First-principles data

According to MACE-MPA-0 (machine-learned potential), Ni3PdTi4Si4 (Pm, no. 6) has a volume of the unit cell of 164.1 Å³, a number of atoms in the cell of 12 and a volume per atom of 13.68 Å³.
At the PET-OMAD-S (machine-learned potential) level, Nb5ZrC4 (P3m1, no. 156) shows a volume of the unit cell (Z = 1) of 135.3 Å³.
According to PET-MAD-S 1.6+D3(BJ) (machine-learned potential), ordered Al2Se0.5S2.5 (Cm, no. 8) has a volume of the unit cell of 401.4 Å³ and a number of atoms in the cell of 20.
According to GFN1-xTB (tight binding), SnGe3 (P3m1) has a volume of the unit cell (4 atoms) of 104.6 Å³.
At the optB86b-vdW level, Zn3AuRh2 (Cmmm, no. 65) shows a volume of the unit cell (Z = 2) of 169.2 Å³.
According to DFT (PBEsol), InKS2 (I-42d, no. 122) has a volume of the unit cell (Z = 4) of 449.7 Å³.
According to DFT (PBEsol), SnPt2AgSr (I-4m2, no. 119) has a volume of the unit cell of 216.3 Å³, a number of atoms in the cell of 10 and a volume per atom of 21.63 Å³.
According to r2SCAN meta-GGA, Mo2B9P13 (R3m, no. 160) has a volume of the unit cell (hexagonal axes, Z = 3) of 919.4 Å³ and a volume per atom of 12.77 Å³.
At the HSE06 hybrid DFT level, ZnSnPbSe3 (P3m1, no. 156) shows a volume of the unit cell of 197.1 Å³, a number of atoms in the cell of 6 and a volume per atom of 32.85 Å³.
At the MACE-MPA-0 (machine-learned potential) level, Nb2MgO5 (Cmcm, no. 63) shows a volume of the unit cell of 404.2 Å³, a number of formula units Z of 4 and a volume per atom of 12.63 Å³.
According to r2SCAN meta-GGA, TaNbO5 (Pnma) has a volume of the unit cell (28 atoms) of 389.5 Å³ and a volume per atom of 13.91 Å³.
At the r2SCAN meta-GGA level, AgTi2Zr (P4/mmm, no. 123) shows a volume of the unit cell (Z = 1) of 74.61 Å³ and a volume per atom of 18.65 Å³.
At the r2SCAN+rVV10 level, BiXeF7 (P21/c, no. 14) shows a volume of the unit cell of 604.4 Å³ and a number of formula units Z of 4.
According to MACE-MPA-0 (machine-learned potential), LiNaS2 (P-6m2, no. 187) has a volume of the unit cell of 317.5 Å³ and a number of formula units Z of 4.
At the r2SCAN meta-GGA level, HgZnSe2 (P-4m2, no. 115) shows a volume of the unit cell of 208.0 Å³ and a number of formula units Z of 2.
According to r2SCAN+U, MoPaCr2O8 (C2, no. 5) has a volume of the unit cell (Z = 2) of 258.7 Å³.
At the HSE06 hybrid DFT level, MoCrSi4C6 (P3m1, no. 156) shows a volume of the unit cell (12 atoms) of 130.5 Å³.
At the DFT (PBEsol) level, Ag3Pd3Sb2 (I-4m2) shows a volume of the unit cell of 274.0 Å³ and a number of atoms in the cell of 16.
At the DFT (PBEsol) level, Zn3HfCd2 (P4/mmm, no. 123) shows a volume of the unit cell (Z = 1) of 103.5 Å³.
At the r2SCAN+rVV10 level, Tl5Se2Cl (I4/mcm, no. 140) shows a volume of the unit cell (Z = 4) of 931.8 Å³.
According to HSE06 hybrid DFT, LaSeF (P63/mmc, no. 194) has a volume of the unit cell (Z = 2) of 126.6 Å³ and a volume per atom of 21.10 Å³.
At the PBE+U level, VFeCa4O8 (Cmmm, no. 65) shows a volume of the unit cell of 348.6 Å³ and a number of formula units Z of 2.
According to rev-vdW-DF2, Au2O7Se2 (Pba2, no. 32) has a volume of the unit cell of 324.5 Å³ and a number of formula units Z of 2.
According to DFT (PBEsol), Ga4PNAs2 (Pm, no. 6) has a volume of the unit cell of 150.1 Å³, a number of formula units Z of 1 and a volume per atom of 18.77 Å³.